{"formula": "AgAl₃", "sg": "I4/mmm", "xc": "r2SCAN meta-GGA", "phonon-limited resistivity at 300 K [μΩ cm]": 6}